Computed values

At the DFT (r2SCAN) level, MgB$_{2}$C$_{6}$ in P2$_{1}$/c, no. 14 shows a volume of the conventional unit cell (Z = 4) of 344.9 Å³ and a volume per atom of 9.580 Å³.

According to PET-OMAD-S (machine-learned potential), Ga$_{3}$CuIr$_{4}$ in Fmmm, no. 69 has a conventional cell volume (Z = 4) of 429.7 Å³ and a volume per atom of 13.43 Å³.

According to DFT (r2SCAN), Bi$_{2}$Ca$_{2}$O$_{7}$ in C2/c, no. 15 has a conventional cell volume of 1240 Å³ and a number of formula units Z of 8.

According to DFT (PBEsol), Y2CoNi4Si3 in P-4m2 has a volume of the conventional unit cell of 143.7 Å³ and a number of formula units Z of 1.

According to r²SCAN+rVV10, HgB2O3 in P-1 has a unit cell volume (Z = 4) of 317.3 Å³.

At the DFT (r2SCAN) level, Rb8Ba6Lu6PdTe7O42 in R-3 shows a unit-cell volume (hexagonal axes) of 2965 Å³, a number of formula units Z of 3 and a volume per atom of 14.12 Å³.

At the PET-OMAD-S (machine-learned potential) level, TiSi2O6 in C2 shows a unit-cell volume (18 atoms) of 267.8 Å³.

According to MACE-MPA-0 (machine-learned potential), Pd3AlGa2O6 in C2/m has a cell volume of 279.9 Å³, a number of formula units Z of 2 and a volume per atom of 11.66 Å³.

At the DFT (PBE) level, Fe$_{2}$LaSi$_{2}$ in I4/mmm, no. 139 shows a unit cell volume (10 atoms) of 164.1 Å³.

At the PET-MAD-S 1.6 (machine-learned potential) level, SnCdPb$_{2}$Te$_{4}$ in I4/mmm, no. 139 shows a conventional cell volume (Z = 4) of 1047 Å³.

According to r²SCAN+D3(BJ), BaSc2HfO6 in R3 has a cell volume V (hexagonal axes, Z = 3) of 396.8 Å³.

At the rev-vdW-DF2 level, PbSi$_{4}$C$_{4}$Sn in P3m1, no. 156 shows a unit cell volume of 149.3 Å³ and a number of atoms in the cell of 10.

At the PET-OMat-S (machine-learned potential) level, AlGa3O6 in R3 shows a volume of the conventional unit cell (hexagonal axes, 30 atoms) of 292.3 Å³.

According to DFT (r2SCAN), ZnCaF$_{4}$ in P2/c, no. 13 has a unit-cell volume (Z = 2) of 149.6 Å³.

At the r²SCAN+rVV10 level, V2MoO8 in P1 shows a volume of the unit cell (Z = 1) of 142.3 Å³.

At the PET-MAD-S 1.6 (machine-learned potential) level, ordered CoGa$_{0.75}$Al$_{0.25}$ in R$\bar{3}$m, no. 166 shows a volume of the conventional unit cell (hexagonal axes, 24 atoms) of 273.3 Å³.